First-principles data

Buckingham (force field) run on brookite TiO2 [Pbca] finished: unit cell volume (Z = 8) = 253.6 Å³
DFT-PBEsol run on CdBe2S3 [I-4m2] finished: conventional cell volume (Z = 2) = 206.8 Å³
DFT (r2SCAN) run on Sc2Ti2O7 [Fd-3m] finished: volume of the unit cell = 940.7 Å³, number of atoms in the cell = 88
DFT (r2SCAN) run on Tm2HfN3 [Immm] finished: unit-cell volume = 153.7 Å³, number of atoms in the cell = 12